Simulation summary

MnK2Se2 (space group Ibam, #72)
functional: PBE
cell volume V (Z = 4): 607.2 Å³

B2CTe (space group I-42d, #122)
functional: PET-OMAD-S (machine-learned potential)
cell volume V: 182.0 Å³
number of atoms in the cell: 16
volume per atom: 11.38 Å³

Na2AgSbS4 (space group I-4)
functional: r2SCAN+rVV10
cell volume V (Z = 2): 385.1 Å³
volume per atom: 24.07 Å³

SnTiBa2O6 (space group P4/mmm, #123)
functional: LDA
cell volume V: 130.0 Å³
number of formula units Z: 1
volume per atom: 13.00 Å³

palmierite-type Nb2Ba3O8
functional: LDA
cell volume V (hexagonal axes): 637.5 Å³
number of formula units Z: 3

CoZnCs2O4 (space group I-4, #82)
functional: r2SCAN
cell volume V (16 atoms): 291.2 Å³
volume per atom: 18.20 Å³

Sn2Cu3Ag3 (space group Pm, #6)
functional: r2SCAN
cell volume V: 133.0 Å³
number of formula units Z: 1

Bi2Na2S3O (space group Imm2, #44)
functional: PBE
cell volume V: 356.9 Å³
number of formula units Z: 2

tetragonal perovskite CrKF3
functional: r2SCAN+U
cell volume V (20 atoms): 293.2 Å³
volume per atom: 14.66 Å³

Zn4Pd5Ta (space group P4/mmm, #123)
functional: MACE-MPA-0 (machine-learned potential)
cell volume V (Z = 1): 148.6 Å³

KSb (space group P21/c)
functional: r2SCAN+rVV10
cell volume V (Z = 8): 599.5 Å³
volume per atom: 37.47 Å³

MgCl2O8 (space group I-4m2, #119)
functional: r2SCAN
cell volume V: 258.1 Å³
number of atoms in the cell: 22
volume per atom: 11.73 Å³